First-principles data

crystal  space group  theory  remark  ΔE_mix vs. P31m Sn3SSe5 and P31m Ge3SSe5 [meV atom⁻¹]
monoclinic SnGe2SSe5  #8  HSE06+D3(BJ)  doubtful: it includes the strain energy of another functional's geometry  15.38